Simulation summary

| Formula | Symmetry | System | Functional | Result |
|---|---|---|---|---|
| LiMgN (lithium magnesium nitride) | No. 62 | at 300 K | r²SCAN | κph 9.9 W/m-K; isotopically pure lattice thermal conductivity 10 W/m-K; lattice thermal conductivity κL for 100 nm grains 7.4 W/m-K; lattice component of thermal diffusivity 3.4 mm²/s; constant-volume heat capacity 2.92 MJ/(m³ K); anharmonic phonon linewidth as a percentage of phonon frequency (weighted by heat capacity) 2.6 |
| Ga2SbAs | I-42d | at 600 K | r2SCAN+rVV10 | lattice contribution to the thermal conductivity parallel to a 10 W/m-K; lattice thermal conductivity along the b axis 10 W/m-K; lattice thermal conductivity κl in the c direction 9.0 W/m-K |
| MgMnN2 | No. 166 | at 300 K | r²SCAN | κph 33 W/m-K; isotopically pure lattice thermal conductivity 35 W/m-K; lattice thermal conductivity κL for 100 nm grains 20 W/m-K; lattice component of thermal diffusivity 10 mm²/s; constant-volume heat capacity 3.24 MJ/(m³ K); anharmonic phonon linewidth as a percentage of phonon frequency (weighted by heat capacity) 0.71 |
| Y2MnPdO6 | No. 14 | at 600 K | r2SCAN+U | lattice contribution to the thermal conductivity parallel to a 2.4 W/m-K; lattice thermal conductivity along the b axis 2.8 W/m-K; lattice thermal conductivity κl in the c direction 2.2 W/m-K |
| chalcopyrite InGaP2 | - | at 600 K | r²SCAN | κph 16 W/m-K; isotopically pure lattice thermal conductivity 17 W/m-K; lattice thermal conductivity κL for 100 nm grains 6.6 W/m-K; lattice component of thermal diffusivity 9.4 mm²/s; constant-volume heat capacity 1.76 MJ/(m³ K); anharmonic phonon linewidth as a percentage of phonon frequency (weighted by heat capacity) 0.74 |
| FeTi4(PO4)6 | No. 2 | at 600 K | r2SCAN+U | κph 1.7 W/m-K; isotopically pure lattice thermal conductivity 1.7 W/m-K; lattice thermal conductivity κL for 100 nm grains 1.6 W/m-K; lattice component of thermal diffusivity 0.60 mm²/s; constant-volume heat capacity 2.83 MJ/(m³ K); anharmonic phonon linewidth as a percentage of phonon frequency (weighted by heat capacity) 7.1 |
| BaMgSn | Pnma | at 600 K | r²SCAN | κph 1.1 W/m-K; isotopically pure lattice thermal conductivity 1.1 W/m-K; lattice thermal conductivity κL for 100 nm grains 0.91 W/m-K; lattice component of thermal diffusivity 0.88 mm²/s; constant-volume heat capacity 1.26 MJ/(m³ K); anharmonic phonon linewidth as a percentage of phonon frequency (weighted by heat capacity) 3.3 |
| SrCuCr2O8 | No. 2 | at 300 K | r²SCAN | lattice contribution to the thermal conductivity parallel to a 1.2 W/m-K; lattice thermal conductivity along the b axis 1.8 W/m-K; lattice thermal conductivity κl in the c direction 1.1 W/m-K |